WPdPt intermetallic in Cmcm, no. 63, +1.2% biaxial strain in the (100) plane | PET-MAD-S 1.6 (machine-learned potential) | volume: 15 Å³/atom
HfWSi in P4/nmm | r2SCAN-L | volume: 17 Å³/atom